Calculated properties

MgTaN₂ (#166) was studied in r2SCAN, from the Fermi surface, where its mean plasma frequency equals 5.72 eV.
Within r2SCAN, from the Fermi surface, LiCa₂N₈ (#123) is found to have a mean plasma frequency of 3.87 eV.
Within r2SCAN, from the Fermi surface, Cu₂BN (#160) is found to have a mean plasma frequency of 5.48 eV.
Within r2SCAN, from the Fermi surface, CeCr2Al20 (Fd-3m) is found to have a mean plasma frequency of 2.70 eV.